Simulation summary

[r²SCAN] triclinic Ba2Mo2O5HF7 (P-1, No. 2): volume of the conventional unit cell = 472.3 Å³, number of atoms in the cell = 34
[r²SCAN] tetragonal PtCs2I4Cl2 (P42/mnm, No. 136): unit cell volume (18 atoms) = 715.1 Å³